rhombohedral Co2Pt2SnSb (R3m, no. 160) by PET-OMat-S (machine-learned potential) => volume of the conventional unit cell (hexagonal axes, 18 atoms) 341.9 Å³